| crystal | space group | method | result |
|---|---|---|---|
| scandium thiophosphate | C2/c | r²SCAN+rVV10 | volume of the conventional unit cell 565.4 Å³; number of atoms in the cell 24 |
| Ta-Cu-Pt-Pd compound TaCuPtPd | I-4m2 | HISS | conventional cell volume 116.8 Å³; number of atoms in the cell 8 |
| KNbO3 | R-3 | DFT-PBE | unit cell volume (hexagonal axes) 470.5 Å³; number of formula units Z 6; volume per atom 15.68 Å³ |
| α-boron | - | AM05 | volume of the conventional unit cell (hexagonal axes) 257.3 Å³; number of atoms in the cell 36 |
| Ti-Al compound Ti4Al3 | P6/mmm | SCAN | cell volume (7 atoms) 112.4 Å³ |
| Sc2CdSi2 | P4/mbm | DFT (LDA) | unit cell volume 175.0 Å³; number of atoms in the cell 10 |
| Ti-Mo-Pt compound TiMo5Pt2 | P-4m2 | DFT-r2SCAN | volume of the unit cell (8 atoms) 124.2 Å³ |
| Sr-Rh-Zn compound Sr2Rh3Zn | R-3m | DFT-HSE06 | volume of the unit cell (hexagonal axes) 343.5 Å³; number of atoms in the cell 18 |